{"formula": "Ti2SiGeO8", "sg": "No. 119", "xc": "r2SCAN", "θD from the mean sound velocity [K]": 706.1}
{"formula": "V2WHfSi4", "sg": "No. 25", "xc": "r2SCAN", "θD from the mean sound velocity [K]": 387.1}
{"formula": "Ge2C", "sg": "No. 20", "xc": "PBEsol", "θD from the mean sound velocity [K]": 498.3}
{"formula": "Ba2SbH", "sg": "No. 129", "xc": "PBEsol", "θD from the mean sound velocity [K]": 210.8}
{"formula": "Ta2LuYN4", "sg": "No. 164", "case": "(1,1) superlattice", "xc": "MACE-MPA-0 (machine-learned potential)", "θD from the mean sound velocity [K]": 552.7}
{"formula": "Li2US3", "sg": "C2/m", "xc": "PBEsol", "θD from the mean sound velocity [K]": 281.5}
{"formula": "Zn2OS", "sg": "No. 122", "xc": "PBEsol", "θD from the mean sound velocity [K]": 368.2}
{"formula": "SrTe3", "sg": "No. 113", "xc": "PBEsol", "θD from the mean sound velocity [K]": 194.1}
{"formula": "SnNaScS4", "sg": "No. 74", "xc": "PBEsol", "θD from the mean sound velocity [K]": 251.8}
{"formula": "TaPb2ScO6", "sg": "No. 14", "xc": "MACE-MPA-0+D3(BJ) (machine-learned potential)", "θD from the mean sound velocity [K]": 376.0}
{"formula": "Zn3Be2SSe4", "sg": "No. 119", "xc": "PBEsol", "θD from the mean sound velocity [K]": 340.1}
{"formula": "AgPtRhNb", "sg": "No. 119", "xc": "PBEsol", "θD from the mean sound velocity [K]": 358.8}
{"formula": "Ca2ScBiO6", "sg": "R-3", "xc": "r2SCAN", "θD from the mean sound velocity [K]": 504.8}